HSE06+SOC run on ordered Mg0.25Cd0.25Zn0.5Te in I-42m, No. 121, conduction electrons finished: maximum PF/τ at 300 K with a Seebeck coefficient of at least 100 μV/K in magnitude = 1.5 ×10¹⁰ W/(m K² s), maximum PF/τ at 600 K with a Seebeck coefficient of at least 100 μV/K in magnitude = 4.2 ×10¹⁰ W/(m K² s)
r2SCAN+SOC run on Ba2YGaTe5 in Cmc2_1, No. 36, holes (remark: The undoped crystal's own electrons and holes change the coefficient by 10 μV/K or more up to 10¹⁸ per cm³ at 600 K and up to 10¹⁹ at 900 K, and the second set's often at heavier doping and lower temperature too. Those values, of which some even have their sign reversed, hang on the gap, and on giving electrons and holes the same relaxation time. r2SCAN usually makes a gap too narrow. HSE06 gives these bands a gap of 0.82 eV) finished: maximum PF/τ at 300 K with a Seebeck coefficient of at least 100 μV/K in magnitude = 4.1 ×10¹⁰ W/(m K² s)
r2SCAN+SOC run on RhAsP in P2_1/c, No. 14, conduction electrons (remark: The undoped crystal's own electrons and holes change the coefficient by 10 μV/K or more up to 10¹⁹ per cm³ at 600 K and up to 10²⁰ at 900 K, and the second set's often at heavier doping and lower temperature too. Those values, of which some even have their sign reversed, hang on the gap, and on giving electrons and holes the same relaxation time. r2SCAN usually makes a gap too narrow. HSE06 gives these bands a gap of 0.87 eV) finished: largest ratio of power factor to scattering time at 300 K = 38 ×10¹⁰ W/(m K² s), largest ratio of power factor to scattering time at 600 K = 79 ×10¹⁰ W/(m K² s), largest ratio of power factor to scattering time at 900 K = 99 ×10¹⁰ W/(m K² s)
r2SCAN+SOC run on benitoite-type BaSi4O9, conduction electrons finished: largest ratio of power factor to scattering time at 300 K = 3.4 ×10¹⁰ W/(m K² s), largest ratio of power factor to scattering time at 600 K = 10 ×10¹⁰ W/(m K² s), largest ratio of power factor to scattering time at 900 K = 21 ×10¹⁰ W/(m K² s)